* Fr2RbTaTe4 (space group I-42m): r2SCAN+rVV10 conventional cell volume 746.6 Å³, number of formula units Z 2, volume per atom 46.66 Å³
* CrMoC<sub>2</sub>Se<sub>2</sub> (space group P2/m, no. 10): PET-OMat-S (machine-learned potential) volume of the conventional unit cell 88.60 Å³, number of atoms in the cell 6
* Sn<sub>4</sub>Ge<sub>2</sub>Se<sub>3</sub>Te<sub>3</sub> (space group P3m1, no. 156): GGA-PBEsol conventional cell volume (12 atoms) 323.5 Å³
* wolframite-type magnesium tungsten oxide: PET-OMat-S+D3(BJ) (machine-learned potential) unit cell volume (12 atoms) 134.5 Å³
* LuLi<sub>2</sub>SbS<sub>4</sub> (space group R-3m, no. 166): HSE volume of the conventional unit cell (hexagonal axes) 475.7 Å³, number of formula units Z 3, volume per atom 19.82 Å³
* OsZn<sub>16</sub>Si<sub>15</sub>N<sub>32</sub> (space group P1, no. 1): r2SCANh volume of the unit cell (64 atoms) 663.0 Å³, volume per atom 10.36 Å³
* OsLaSi<sub>3</sub> (space group I4mm, no. 107): MACE-MPA-0 (machine-learned potential) conventional cell volume (10 atoms) 185.1 Å³
* FeZn<sub>3</sub>O<sub>4</sub> (space group Amm2, no. 38): r2SCAN+U unit-cell volume (Z = 2) 191.7 Å³, volume per atom 11.98 Å³
* InZn<sub>3</sub>AgS<sub>5</sub> (space group P1, no. 1): PET-OMat-S (machine-learned potential) volume of the conventional unit cell (20 atoms) 441.6 Å³
* Pt<sub>2</sub>Ta (space group Fd-3m, no. 227): EAM (force field) volume of the conventional unit cell 403.4 Å³, number of formula units Z 8
* seifertite (SiO2) (space group Pbcn): r²SCAN unit cell volume (Z = 4) 91.92 Å³
* zinc-blende cuprous fluoride: r²SCAN cell volume V (8 atoms) 109.7 Å³
* Al<sub>2</sub>MgGeN<sub>4</sub> (space group Pm, no. 6): GGA-PBEsol cell volume V 88.92 Å³, number of atoms in the cell 8, volume per atom 11.12 Å³
* PtTi<sub>3</sub> (space group Pm-3n, no. 223): PET-OMat-S (machine-learned potential) unit cell volume 128.1 Å³, number of formula units Z 2
* Ga<sub>2</sub>S<sub>2</sub>BrI (space group Pmm2, no. 25): LDA conventional cell volume 142.3 Å³, number of atoms in the cell 6, volume per atom 23.71 Å³
* RuBC (space group P-6m2, no. 187): GGA-PBE (remark: not the ground state) unit cell volume (Z = 1) 27.05 Å³, volume per atom 9.016 Å³
* Tb<sub>3</sub>TlRb<sub>2</sub>S<sub>6</sub> (space group C2/m, no. 12): MACE-MPA-0+D3(BJ) (machine-learned potential) cell volume (Z = 2) 636.1 Å³
* YGe<sub>2</sub> (space group P6/mmm, no. 191): r²SCAN cell volume (Z = 1) 64.69 Å³
* Ta<sub>2</sub>MgSrN<sub>4</sub> (space group I-4m2, no. 119): GGA-PBE unit cell volume 193.9 Å³, number of atoms in the cell 16, volume per atom 12.12 Å³
* Mo<sub>2</sub>VInSe<sub>6</sub> (space group P3m1, no. 156): r²SCAN unit cell volume (10 atoms) 222.4 Å³
* VFeSb (space group F-43m): PET-OMat-S (machine-learned potential) volume of the conventional unit cell (Z = 4) 193.9 Å³, volume per atom 16.15 Å³
* Zn<sub>3</sub>MgS<sub>3</sub>Te (space group P3m1, no. 156): r2SCAN+D4 cell volume V 178.0 Å³, number of formula units Z 1
* CaO<sub>3</sub> (space group Aea2, no. 41): r²SCAN conventional cell volume 192.8 Å³, number of formula units Z 4, volume per atom 12.05 Å³
* SnCd<sub>2</sub>GeAs<sub>4</sub> (space group I-4, no. 82): GGA-PBEsol conventional cell volume 423.0 Å³, number of atoms in the cell 16